Calculated properties

## TaNi9Sb2 (tantalum nickel antimonide) (P4/mmm)
GGA-PBEsol results
density: 10.73 g/cm³
energy above competing phases: 18 meV/atom
states at Fermi level: 0.94 per eV per atom

## Fe-Ga-Al compound Fe6Ga2Al (P-3m1)
r²SCAN results
density: 7.45 g/cm³
energy above competing phases: 75 meV/atom
cohesive energy: 4.22 eV/atom
states at Fermi level: 0.51 per eV per atom

## delafossite silver aluminate (R-3m), spin polarisation off
r²SCAN results
density: 6.29 g/cm³
cohesive energy: 5.22 eV/atom

## Sr3Pm3TlSnN2 (R-3m)
r2SCAN+rVV10 results
density: 6.68 g/cm³
states at Fermi level: 0.072 per eV per atom

## Pd-Cu-Al compound Pd2CuAl4 (P4/mmm)
r2SCAN+rVV10 results
density: 6.08 g/cm³
energy above competing phases: 39 meV/atom
cohesive energy: 4.59 eV/atom
states at Fermi level: 0.28 per eV per atom

## Ti-V-Ga compound TiV6Ga (Amm2)
r²SCAN results
density: 6.22 g/cm³

## CaRuSi (calcium ruthenium silicide) (P4/nmm)
r²SCAN results
density: 4.68 g/cm³
energy above competing phases: -66 meV/atom
cohesive energy: 5.07 eV/atom
states at Fermi level: 0.32 per eV per atom

## Ti-Hf-Nb-Al glass (26 at.% Hf, 18 at.% Nb and 5 at.% Al, balance Ti)
r²SCAN results
remark: a learned potential made the glass; some cells are partly ordered
density: 7.87 g/cm³

## CaBi2Ta2O9 (Cmc21)
r²SCAN results
density: 8.55 g/cm³
energy above competing phases: -25 meV/atom
cohesive energy: 6.04 eV/atom

## chromium niobate (Pbcn)
r²SCAN results
density: 5.47 g/cm³
energy above competing phases: -15 meV/atom
cohesive energy: 6.26 eV/atom

## cheremnykhite (Pb3Zn3V2TeO14)
r2SCAN+rVV10 results
density: 6.42 g/cm³
energy above competing phases: -8 meV/atom
cohesive energy: 4.76 eV/atom
experiment: density 6.343 g/cm³ (trigonal, X-ray density)

## Tl2CdTe2 (thallium cadmium telluride) (P21/c)
r2SCAN+rVV10 results
density: 7.80 g/cm³
energy above competing phases: 27 meV/atom
cohesive energy: 2.59 eV/atom